* Pt5RuZr2 (space group Pbam): r2SCAN computed band gap 0.00 eV
* NiTi2W3 (space group C2): PBEsol computed band gap 0.00 eV